First-principles data

- Na3Cu3P2 [Cmcm]: r2SCAN+rVV10 density 3.61 g/cm³, energy above competing phases 46 meV/atom, cohesive energy 3.20 eV/atom, states at Fermi level 0.03 per eV per atom
- BaCuTeF [P4/nmm]: r2SCAN+rVV10 density 6.40 g/cm³, energy above competing phases -30 meV/atom, cohesive energy 4.60 eV/atom
- iridium monosilicide [P2_13, #198]: r²SCAN density 13.81 g/cm³, energy above competing phases 131 meV/atom, cohesive energy 6.50 eV/atom, states at Fermi level 0.07 per eV per atom [experiment: IrSi (Pnma): density = 13.1 g/cm³]
- Ca(ClO4)2 [C2/m]: r²SCAN density 2.33 g/cm³, energy above competing phases 137 meV/atom, cohesive energy 3.12 eV/atom [experiment: Ca(ClO4)2 (Pbca): density = 2.651 g/cm³ (298 K)]
- TaTcSi (tantalum technetium silicide) [Pnma, #62]: GGA-PBE density 11.17 g/cm³, energy above competing phases 105 meV/atom, cohesive energy 7.04 eV/atom, states at Fermi level 0.74 per eV per atom
- MnCrMoO6 (manganese chromium molybdenum oxide) [P4_2nm, #102]: r2SCAN+U density 5.43 g/cm³, energy above competing phases 15 meV/atom
- Tl2RuF6 (thallium ruthenium fluoride) [C2/m, #12]: r²SCAN density 7.07 g/cm³, cohesive energy 3.82 eV/atom
- V2AlB6 (vanadium aluminum boride) [P6/mmm, #191]: GGA-PBE density 4.41 g/cm³, energy above competing phases 28 meV/atom, cohesive energy 6.23 eV/atom, states at Fermi level 0.29 per eV per atom
- LiInSi (lithium indium silicide) [F-43m, #216]: GGA-PBEsol density 4.183 g/cm³, mean distance to the nearest neighbour 2.683 Å, lattice constant a 6.197 Å, mean distance from the Si site to its 8 nearest neighbours 2.683 Å
- Lu2CI2 [R-3m, #166]: r2SCAN+D4 density 7.99 g/cm³, energy above competing phases -52 meV/atom
- Mg3SiN [Pm-3m]: r2SCAN+rVV10 density 2.55 g/cm³, energy above competing phases 180 meV/atom, cohesive energy 3.46 eV/atom, states at Fermi level 0.43 per eV per atom
- silver nitrate [Pnma, #62]: r²SCAN density 4.32 g/cm³, energy above competing phases 15 meV/atom, cohesive energy 3.52 eV/atom [experiment: AgNO3 (Pbca): density = 4.352 g/cm³ (292 K)]
- MgIn2 [I4/mmm]: r²SCAN density 5.88 g/cm³, cohesive energy 2.24 eV/atom, states at Fermi level 0.39 per eV per atom
- LaAl2Si2 (lanthanum aluminum silicide) [P-3m1, #164]: GGA-PBEsol density 3.89 g/cm³, states at Fermi level 0.38 per eV per atom
- PtGeI6 [R-3, #148]: rev-vdW-DF2 density 6.26 g/cm³, energy above competing phases 76 meV/atom
- EuTaO2N [P4/mbm, #127]: r²SCAN density 9.87 g/cm³, energy above competing phases 45 meV/atom, cohesive energy 6.76 eV/atom, states at Fermi level 0.47 per eV per atom